LiCrP2S7 (C2) by r2SCAN+rVV10 → average spin moment per Cr atom including induced moments 3 μB
InTa3(PO4)6 (Pc) by r²SCAN → energy above the convex hull 0.0 meV atom⁻¹, cohesive energy (E_coh) 6.00 eV atom⁻¹, crystal density 4.37 g/cm^3, formation energy E_f calculated with spin–orbit coupling (SOC) -2.627 eV atom⁻¹
Y4GaGe3 (Pmm2) by r²SCAN → electron-phonon coupling strength 0.31, proportion of the total e-ph coupling strength λ carried by the three lowest-lying branches 20 %, critical temperature for superconductivity 0.00 K, superconducting Tc from anisotropic theory 0.00 K, γ (with electron-phonon mass enhancement) 13 mJ/(K² mol of formula units), D(E_F) including both spins 0.52 per eV per atom
Rh6CuGa5 (Cmmm) by r²SCAN → minimum rhodium–gallium bond distance d_min 2.55 angstrom, minimum rhodium–copper bond distance d_min 2.61 angstrom
ZnInVCl6 (C2) by r2SCAN+U+rVV10 → average volume per atom 25.8 A^3/atom
Hf6CN5 (R-3), neutral missing C atom, 48-atom supercell, elemental reference states by PBEsol → E_form 1.63 eV
YMg5Rh2 (Immm) by r²SCAN → bulk modulus B_0 66 GPa
B19 TiPt (Pmma), (100)-oriented surface, TiPt termination above TiPt by r²SCAN → tensile surface stress τ averaged over in-plane directions 2.1 N/m